crystal, case, functional, net magnetic moment μ [μB/atom]
ZrAl3-type Pd3Mn, biaxially strained by -1% in the (100) plane, PBEsol, 1.13